We ran DFT (r2SCAN) on HfCu₄Al₈ (space group I4/mmm) and found that its abs(C_Q) for Cu is 10.6 MHz and its highest ν_NQR(Cu) is 5.39 MHz.

When NbAu₂ in contact with α-Ga₂O₃(0001) is calculated with r2SCAN with HSE06 band edges (remark: this method failed its lab check), the n-type SBH is 0.29 eV and the p-type SBH is 4.33 eV.

We ran r2SCAN+rVV10 on Fm-3m RbI(100) on P-4m2 Ga2AsP(100) [zincblende (110)] and found that its separation work is 0.231 J m⁻², its shortest interatomic distance across the interface is 2.76 angstrom and its potential step due to the interface dipole is -0.792 eV.

When Ac2FeN3 (space group Immm) is calculated with DFT (r2SCAN), the c-axis hole effective mass is 0.78 mₑ, the hole mass along the a-axis is 1.3 mₑ and the hole effective mass along the b axis is 2.9 mₑ.

When HfTaC₂ (space group Fd-3m) is calculated with DFT (r2SCAN), the magnetization M is 0.00 μB/atom.

We ran DFT (r2SCAN) on KNaNbOF₅ (space group Pna2₁) (at 300 kelvin) and found that its median free path of the heat carriers is 8.1 nm, its median v_g of heat-carrying phonons is 1.9 km/s and its median lifetime of heat-carrying phonons is 3.7 ps.

When Ba₂La₂MnW₂O₁₂ (space group R-3m) is calculated with r2SCAN+U, the abs(m_spin) on Mn (SOC) is 4.09 Bohr magnetons.

We ran DFT (PBEsol) on RuCuAl (space group Imma) (uniaxial strain ε = +1% along [001]) and found that its calculated band-gap energy is 0.00 eV.

When an Y self-interstitial (Yᵢ) in Y₂(CN₂)₃ (space group C2/m) is calculated with r2SCAN with HSE06 band edges, the ZPL position for electron capture by a center of charge +3 is 1.90 eV, the Franck-Condon shift d_FC for capture of an electron by a center of charge +3 is 0.58 eV, the mean energy of the phonons coupled to electron capture by a center of charge +3 is 74 meV, the emission peak energy for radiative electron capture in charge state +3 is 1.32 eV and the emission linewidth at 300 K for electron capture by the +3 charge state is 0.51 eV.

When YMgIn (space group P6₃/mmc) is calculated with DFT (r2SCAN), the plasma frequency is 3.04 eV, the RMS Fermi velocity is 3.93 ×10⁵ m/s, the ρ·λ is 26.2 ×10⁻¹⁶ Ω m², the minimum plasma frequency is 2.27 eV, the largest principal value of ω_p is 3.36 eV and the ρλ product along the best axis is 22.8 ×10⁻¹⁶ Ω m².

When Fm-3m KF(100) on R-3m KPrO2(10-14) is calculated with r2SCAN+rVV10, the separation work is 0.842 J m⁻², the shortest interatomic distance across the interface is 2.57 angstrom and the potential step due to the interface dipole is -0.479 eV.

We ran DFT (r2SCAN) on NbVPd2 (space group P4/mmm) and found that its Im ε_inter at ħω = 3 eV is 16 and its Im ε_inter at ħω = 5 eV is 10.

When FeBi3O7 (space group C2221) is calculated with HSE12 (remark: not the ground state), the highest spin moment of any atom is 3.816 Bohr magnetons.

When LaGdO₂I₂ (space group P4mm) is calculated with r2SCAN+rVV10, the average volume of lanthanum atoms by Bader partitioning is 19.6 Å3, the average volume of gadolinium atoms by Bader partitioning is 16.3 Å3, the average volume of oxygen atoms by Bader partitioning is 13.0 Å3 and the average volume of iodine atoms by Bader partitioning is 44.6 Å3.

We ran hybrid DFT (HSE06) on Tl₂Ca₃I₈ (space group C2/m) and found that its calculated band-gap energy is 4.28 eV.

We ran SevenNet-0 (machine-learned potential) on Sr₂CaRuS₆ (space group I4/m) and found that its minimum optical phonon frequency ω_min at the Γ point (imaginary modes negative) is -42.23 cm-1.

We ran DD-PBE0 on C32H34N2O2S2 (space group P-1) (at 4.5 GPa) and found that its calculated band-gap energy is 1.93 eV.

We ran DFT (r2SCAN) on BaSrCa₂Rh (space group P4/mmm) and found that its E_form is -0.18 eV atom⁻¹.

We ran r2SCAN+rVV10 on a (02-21)-oriented Cs₂SrCdI₆ surface (space group P-3m1) and found that its surface energy σ is 0.19 J m⁻².

We ran DFT (r2SCAN) on Mg2Ga (space group Pnma) and found that its R at λ = 450 nm is 79 %, its R at λ = 550 nm is 77 %, its R at λ = 633 nm is 76 % and its R at λ = 650 nm is 75 %.

We ran DFT (r2SCAN) on Ba₂LiIn₇ (space group P-4m2) (remark: doubtful) and found that its near-Fermi-level density of states (DOS, window half-width ≈ 0.2 eV) is 0.347 states/eV per atom.

We ran r2SCAN+rVV10 with HSE06 band edges on a CaIn₂P₂(0001)/SrMg₂As₂(0001) stack and found that its valence band lineup (CaIn₂P₂ measured from SrMg₂As₂) is 0.99 eV and its conduction band lineup (CaIn₂P₂ measured from SrMg₂As₂) is 0.28 eV.

We ran DFT (r2SCAN) on Pt₂PdIn (space group P4/mmm) and found that its ρ_a(300 K) is 18 micro-ohm cm and its resistivity ρ_c at T = 300 K is 22 micro-ohm cm.

When Sr2Pt3AuGa4 (space group P-4m2) is calculated with DFT (r2SCAN) (remark: doubtful), the near-Fermi-level density of states (DOS, window half-width ≈ 0.2 eV) is 0.469 states/eV per atom.

When GdGaO3 (space group Pnma) is calculated with DFT (PBEsol) (remark: without LO-TO splitting), the highest-frequency Γ mode without LO–TO splitting is 653 cm-1.

We ran DFT (r2SCAN) on HfVSb (space group I4/mmm) and found that its avg. Bader charge (Hf) is 1.25 e, its avg. Bader charge (V) is 0.46 e and its avg. Bader charge (Sb) is -1.71 e.

When RbGeClF₂ (space group P2₁/m) is calculated with r2SCAN+rVV10 shifted to the HSE06 gap, the optical absorption edge at 1 μm⁻¹ (direct transitions only) is 4.47 eV, the calculated optical absorption onset relative to E_g is 0.02 eV, the optical absorption edge at 10 μm⁻¹ (direct transitions only) is 4.85 eV, the linear absorption coefficient (direct transitions, 589 nm) is 0.00 per μm and the photovoltaic efficiency limit of a 0.5 μm film from direct optical transitions is 0.0 %.

When N on O's site next to Y on Zr's site in monoclinic ZrO2 (space group P21/c) is calculated with hybrid DFT (HSE06), the defect magnetic moment μ in the q = +4 state is 0 Bohr magnetons, the defect magnetic moment μ in the q = +3 state is 1 Bohr magnetons, the defect magnetic moment μ in the q = +1 state is 1 Bohr magnetons and the defect magnetic moment μ in the q = -2 state is 0 Bohr magnetons.

We ran DFT (r2SCAN) on the (010) surface of ZrRh (space group Cmcm) and found that its surface energy σ is 1.67 J m⁻².

When TiPdAs (space group P-62m) is calculated with DFT (r2SCAN), the magnetization M is 0.24 μB/atom.

We ran DFT (r2SCAN) on VPd₁₄Al (space group P4/mmm) and found that its V 3d projected DOS at the Fermi level (states/eV per V atom) is 2.11, its Pd 4d projected DOS at the Fermi level (states/eV per Pd atom) is 0.95 and its Al 3p projected DOS at the Fermi level (states/eV per Al atom) is 0.27.

We ran r2SCAN+rVV10 on Sb-121 Moessbauer spectrometry of Cs₃SbCl₇ (space group P4/mbm) and found that its Sb Mössbauer isomer shift with respect to InSb is -4.21 mm/s, its Sb Mössbauer quadrupole coupling constant e²qQ is 1.16 mm/s, its principal EFG component V_zz at the Sb site is -2.66 ×10²¹ V/m² and its EFG asymmetry parameter η at the Sb site is 0.38.